Calculated properties

| Formula | Symmetry | Case | Method | Remark | Result | measured |
|---|---|---|---|---|---|---|
| Ba2CaZn11 | Immm | - | r²SCAN | doubtful: the cells may differ in a second way, such as a distortion that only some of them made, so their differences needn't come from the stated change | density of electronic states g(E) within roughly 0.4 eV on either side of the Fermi level 0.432 states/eV per atom; Voigt–Reuss–Hill shear modulus 20.39 GPa; VRH-averaged elastic modulus E 52.90 GPa | - |
| cubic zinc telluride | No. 216 | - | r2SCAN and r2SCAN+rVV10 | - | largest linear electro-optic coefficient 4.15 pm/V; maximum electro-optic figure of merit n³r 90.9 pm/V; max. EO figure of merit n³r/εr (εr parallel to the field) 8.82 pm/V; RI 2.798 | refractive index 2.7 (n_infinity, electronic long-wavelength limit) |
| orthorhombic LaMg2MnN4 | No. 31 | - | r²SCAN | - | magnetic polarization J 0.21 T | - |
| cubic NaRh2O4 | No. 227 | u: 5.3, double counting: following, bands: r2scan, kelvin: 600 | r2SCAN+DMFT at 600 K with U = 5.3 eV | - | DMFT magnetic-ion character of the band-edge states (lesser of the two edge values, 0 if there is no gap or a broad band defines it) 0.00 % | - |
| tetragonal VIr3In2 | No. 123 | - | r2SCAN + spin-orbit coupling | - | magnetic anisotropy energy density 2.04 MJ/m³; MCA energy 1.2 meV per magnetic atom | - |
| hexagonal CsRbLa2O4(11-20) slab | No. 187 | film thickness 5.6 Å | PBEsol | - | surface electron affinity 1.03 eV | - |
| hexagonal Ba3Ir2NbO9 | No. 194 | - | r²SCAN | - | main component Vzz of the EFG tensor at Nb 1.87 ×10²¹ V/m²; electric field gradient asymmetry η at the niobium nucleus 0.00; magnitude of e²qQ/h at the Nb site 14.5 MHz; highest-frequency Nb NQR line 2.41 MHz | - |
| monoclinic beryllium diphosphide | No. 15 | P monovacancy, Wyckoff position 4e at (0, 0.07, 0.25) | r2SCAN with HSE06 band edges | further charges may be stable | ZPL energy for electron capture by the +1 charge state 0.96 eV; lattice relaxation energy for electron capture by the +1 charge state 0.66 eV; mean phonon energy Eph for capture of an electron by the +1 charge state 29 meV; lower-bound estimate of the Huang–Rhys parameter S for electron trapping in charge state +1 22.4; classical barrier for electron capture by multiphonon emission at a center of charge +1 0.04 eV | - |
| AlS | P63/mmc | - | r2SCAN+rVV10 | - | density 2.25 g/cc; signed distance to the hull of all other phases (positive above) 41 meV/atom; cohesive energy 4.42 eV/atom | - |
| spinel ZnGa2O4 | Fd-3m | +1.5% biaxial strain in the (001) plane | M08-HX | - | calculated bandgap energy 7.86 eV | - |
| beta-La2WO6 | P212121 | interstitial La | r2SCAN with HSE06 band edges | further charges may be stable | (3+/2+) defect level above the top of the valence band 3.49 eV; (3+/2+) defect level below the bottom of the conduction band 1.25 eV; (2+/1+) defect level above the top of the valence band 3.98 eV; (2+/1+) defect level below the bottom of the conduction band 0.77 eV; (1+/0) defect level above the top of the valence band 4.07 eV; (1+/0) defect level below the bottom of the conduction band 0.67 eV | - |
| orthorhombic Ca6Pd2Au | No. 71 | - | r²SCAN | - | density of states at the Fermi level 0.59 per eV per atom | - |